compound; space group; method; remark; result
Ir3TeI3Br4; P3m1, trigonal; r2SCAN; -; magnetic moment per formula unit 0.00 μB
MnP-type MoAs; Pnma, orthorhombic; r2SCAN; -; magnetic moment 0.00 μB per formula unit
BaAg4PbGe2S8; C2, monoclinic; r2SCAN; -; magnetic moment 0.00 μB per formula unit
RbKO; R-3m, rhombohedral; r2SCAN+rVV10; -; total spin moment 0.00 μB/formula unit
tetragonal double perovskite Sr2GaSbO6; -; r2SCAN; -; total magnetic moment 0.00 μB/formula unit
Ag2InAlSe4; I-4, tetragonal; r2SCAN; -; magnetic moment 0.00 μB per formula unit
MnFe4Ga; P-1, triclinic; r2SCAN; -; magnetic moment 13.9 μB/formula unit
PrHg2; P6/mmm, hexagonal; LDA; not the ground state; total magnetic moment 2.50 μB per formula unit